DFT results

EAM (force field) run on TaW3 in P2/m finished: unit cell volume = 65.17 Å³, number of formula units Z = 1
r²SCAN+rVV10 run on C17H19ClN2O in P-1 finished: unit cell volume (80 atoms) = 728.8 Å³, volume per atom = 9.110 Å³